Calculated properties

We ran r2SCAN on Ca2CoPdN (P4/mmm) and found that its permittivity at 633 nm (ε1) is -1.4 and its permittivity at 633 nm (ε2) is 15.
When AgTeSe (R3m) is calculated with r2SCAN+rVV10, the permittivity at 633 nm (ε1) is 1.7 and the permittivity at 633 nm (ε2) is 7.4.
We ran r2SCAN on Y2Au4AlSi3 (P-4m2) and found that its permittivity at 633 nm (ε1) is 7.0 and its permittivity at 633 nm (ε2) is 21.
We ran r2SCAN on chromium(III) telluride (P$\bar{3}$1c) and found that its permittivity at 633 nm (ε1) is 7.2 and its permittivity at 633 nm (ε2) is 10.